compound; space group; method; remark; magnetic moment [μB per formula unit]
VTaO4; P-4m2; PBE; another spin order may be lower; 2.00
TaCo; Pm-3m; PBEsol; -; 0.00
NdHI2; R3m; mTASK; not the ground state; 3.0
SrRh2Se4; P2_1/m; r2SCAN; -; 0.00
Li3CeBi2; P-3m1; TASK; other calculations of this phase find no net moment; 1.00
Sb2O; R-3m; r2SCAN+rVV10; -; 0.00
Ti8ON4; P-4m2; r2SCAN; -; 0.00
MnFe2CoNi8; P4/mmm; PBE; another spin order may be lower; 15.33